Computed values

Q: What does r²SCAN give for CsCl-type ScPt?
A: The density is 11.25 g/cm3, the cohesive energy is 6.16 eV/atom and the DOS(EF) is 0.54 per eV per atom.

Task: estimate the r2SCAN with the coupling to phonons result for hexagonal Sr2NiCu (space group P63/mmc).
Answer: γ (r2SCAN) 8.29 mJ/(mol K²)